According to r2SCAN, tetragonal TiVMoCo in P4mm has a number of electrons in occupied 3d states per Ti atom of 2.9, a Ti 3d-band center vs. E$_{F}$ (occupied states) of -1.88 eV, a number of electrons in occupied 3d states per V atom of 3.9, a V 3d-band center vs. E$_{F}$ (occupied states) of -1.92 eV, a number of electrons in occupied 4d states per Mo atom of 5.5 and a Mo 4d-band center vs. E$_{F}$ (occupied states) of -2.12 eV.
According to r2SCAN, PaRuAsH in P4/nmm has a number of electrons in occupied 4s states per As atom of 1.4, an As 4s-band center vs. E$_{F}$ (occupied states) of -12.23 eV, a number of electrons in occupied 4p states per As atom of 3.2, an As 4p-band center vs. E$_{F}$ (occupied states) of -4.52 eV, a number of electrons in occupied 1s states per H atom of 1.0 and a H 1s-band center vs. E$_{F}$ (occupied states) of -5.19 eV.